At the Stillinger-Weber (force field) level, Cd5ZnSe4Te2 (Cm, no. 8) shows a modulus of rigidity (Hill average) of 27.30 GPa, a polycrystalline Young's modulus (Hill) of 69.77 GPa, a Poisson's ratio from the Hill-averaged bulk and shear moduli of 0.278, an isotropic aggregate V_P of 3.925 km s⁻¹, a transverse wave speed c_T in a polycrystalline solid of 2.177 km s⁻¹ and a Debye characteristic temperature from elastic data of 235.5 K.

According to r2SCAN meta-GGA, the IrW–a-HfO2 interface (remark: a learned potential made the glass) has a work function of the separated electrode of 4.549 eV and an unrelaxed work of adhesion of 3.048 J m-2.